Calculated properties

At the PET-MAD-S 1.6+D3(BJ) (machine-learned potential) level, La3CuSiSe7 (P63) shows a conventional cell volume of 602.7 Å³ and a number of formula units Z of 2. According to PET-OMat-S (machine-learned potential), HgZn3Te4 (R3m) has a conventional cell volume (hexagonal axes) of 751.5 Å³, a number of formula units Z of 3 and a volume per atom of 31.31 Å³. At the DFT-r2SCAN level, vacancy-ordered double perovskite potassium hexachloropalladate shows a conventional cell volume of 929.5 Å³ and a number of formula units Z of 4. At the DFT-PBE level, HoTm3O6 (R3) shows a conventional cell volume (hexagonal axes, Z = 3) of 424.5 Å³. At the DFT-PBEsol level, SrGaAlSe4 (P4/nbm) shows a conventional cell volume (14 atoms) of 364.6 Å³ and a volume per atom of 26.04 Å³. According to DFT-PBE, KLa2TaO6 (P21/c) has a conventional cell volume of 327.6 Å³ and a number of atoms in the cell of 20. According to DFT-PBEsol, KVF2Cl2 (P4/mmm) has a conventional cell volume (6 atoms) of 118.8 Å³. According to r2SCAN+rVV10, C6H6BrCdNO3 (P-1) has a conventional cell volume of 424.4 Å³ and a number of formula units Z of 2. At the DFT-r2SCAN level, SrCaSb4 (P-1) shows a conventional cell volume (12 atoms) of 373.0 Å³. At the DFT-r2SCAN level, Sr2Mg3Si4 (C2/m) shows a conventional cell volume of 817.9 Å³ and a number of atoms in the cell of 36. At the r2SCAN+SOC level, Ta3Ru2CN4 (P3m1) shows a conventional cell volume (10 atoms) of 106.9 Å³. According to DFT-PBEsol, Cu3AgGe2S4Te2 (P1) has a conventional cell volume (Z = 1) of 255.1 Å³. At the DFT-PBEsol level, Ca2ZnO3 (Pnma) shows a conventional cell volume of 296.2 Å³ and a number of atoms in the cell of 24. At the DFT-HSE06 level, Ta3NbW5 (Imm2) shows a conventional cell volume (Z = 2) of 299.5 Å³. According to DFT-r2SCAN, BeGeN2 (Pca21) has a conventional cell volume of 294.1 Å³, a number of formula units Z of 8 and a volume per atom of 9.190 Å³. At the MS-PBEl level, A15 W3Si shows a conventional cell volume of 118.3 Å³ and a number of atoms in the cell of 8. According to PET-OMAD-S (machine-learned potential), CaAl2As2 (R-3m) has a conventional cell volume (hexagonal axes) of 343.6 Å³ and a number of formula units Z of 3. At the r2SCAN+rVV10 level, K2PdCl4 (P4/mmm) shows a conventional cell volume of 196.4 Å³ and a number of formula units Z of 1. At the DFT-r2SCAN level, NaNiBi (Pnma) shows a conventional cell volume (Z = 4) of 253.3 Å³ and a volume per atom of 21.11 Å³. At the DFT-PBEsol level, InMoW2Se3 (P21/m) shows a conventional cell volume (14 atoms) of 301.8 Å³ and a volume per atom of 21.56 Å³. According to B3LYP, jadarite (NaLiHSiB3O8) has a conventional cell volume (Z = 4) of 609.0 Å³. According to DFT (LDA), Ba2TiSnO6 (Fm-3m) has a conventional cell volume (Z = 4) of 521.1 Å³ and a volume per atom of 13.03 Å³. At the DFT (LDA) level, ZnGeTe2 (R-3m) shows a conventional cell volume (hexagonal axes) of 284.7 Å³ and a number of formula units Z of 3. According to DFT-HSE06, CaGa2SiN4 (I-42m) has a conventional cell volume (16 atoms) of 187.1 Å³. At the r2SCAN+U level, triclinic iron(III) vanadate (P-1) shows a conventional cell volume of 468.0 Å³ and a number of atoms in the cell of 36. At the rVV10 level, ZrSn3SSe7 (P3m1) shows a conventional cell volume of 316.5 Å³ and a number of formula units Z of 1. At the r2SCAN+SOC level, Ca4Ir2InGaN2 (I4/mmm) shows a conventional cell volume of 388.0 Å³ and a number of atoms in the cell of 20. According to MACE-MPA-0 (machine-learned potential), Na2NiSe2 (Cmc21) has a conventional cell volume (Z = 4) of 435.3 Å³. According to DFT-r2SCAN, Fe2Pd5Pt2 (C2/m) has a conventional cell volume (18 atoms) of 261.9 Å³. At the DFT-PBEsol level, Ca4TaNbO9 (P3c1) shows a conventional cell volume of 399.5 Å³ and a number of formula units Z of 2. According to DFT-PBEsol, Be2Si2PSbAs2 (P1) has a conventional cell volume (16 atoms) of 310.7 Å³ and a volume per atom of 19.42 Å³. At the PET-MAD-S 1.6 (machine-learned potential) level, Cr6S (P-31m) shows a conventional cell volume (7 atoms) of 85.04 Å³.